Simulation summary

- Ag$_2$AuSn$_5$P$_6$ (I$\bar{4}$2m), temperature: 900, bands: hse06, carriers: electrons, doping: 19: perturbation theory (r2SCAN) electronic permittivity, as AMSET was given it 17.4
- V$_2$CrRu$_3$ (Cmmm): r2SCAN magnetisation 0.53 T, spin polarisation at Fermi level 67 %